Calculated properties

[r2SCAN] hexagonal KAgLa2Cd2F12 in #174: electron band mass = 0.56 mₑ
[LDA] tetragonal MgInBr2Cl in #123: electron band mass = 0.28 mₑ
[r2SCAN] KMnAlH6 in P-6m2: electron band mass = 2.40 mₑ
[PBEsol] monoclinic MgHfF6 (magnesium hafnium fluoride) in #12: electron band mass = 0.61 mₑ
[r2SCAN] orthorhombic TlDy2CuS4 (thallium dysprosium copper sulfide) in #63: electron band mass = 0.64 mₑ
[r²SCAN+rVV10] tetragonal LiTlTe2 (lithium thallium telluride) in #122: electron band mass = 0.24 mₑ
[r2SCAN] double perovskite Ca2LaNbO6: electron band mass = 1.40 mₑ
[r²SCAN+rVV10] triclinic AuInSe2 (gold indium selenide) in #2: electron band mass = 0.27 mₑ